Computed values

orthorhombic Tb$_3$SbO$_7$ (Cmcm) | DFT (r2SCAN) | lattice vibrational entropy at 50 K: 21 J/(mol K) | lattice vibrational entropy at 100 K: 67 J/(mol K) | lattice vibrational entropy at 200 K: 161 J/(mol K) | lattice vibrational entropy at 298 K: 239 J/(mol K) | lattice vibrational entropy at 600 K: 406 J/(mol K) | lattice vibrational entropy at 1000 K: 540 J/(mol K)
orthorhombic Zr$_2$InB$_2$ (Cmmm) | DFT (r2SCAN) | distance to the convex hull: 72 meV atom⁻¹ | E$_{coh}$: 5.97 eV atom⁻¹ | DOS(E$_F$): 0.33 per eV per atom | unenhanced Sommerfeld coefficient γ: 3.95 mJ/(mol K²) | calculated density: 6.89 g/cm³
monoclinic Ca$_2$Ir$_2$ZnAl$_3$ (Cm) | DFT (r2SCAN) | distance to the convex hull: 57 meV atom⁻¹ | E$_{coh}$: 4.50 eV atom⁻¹ | DOS(E$_F$): 0.47 per eV per atom | unenhanced Sommerfeld coefficient γ: 8.96 mJ/(mol K²) | calculated density: 6.37 g/cm³ | heat of formation with spin-orbit effects included: -0.658 eV atom⁻¹
Co2ZnAl3 (P4/mmm), (101) surface, 8.2 Å film | PBEsol+DMFT | Sommerfeld constant: 18.228 mJ/(mol K²)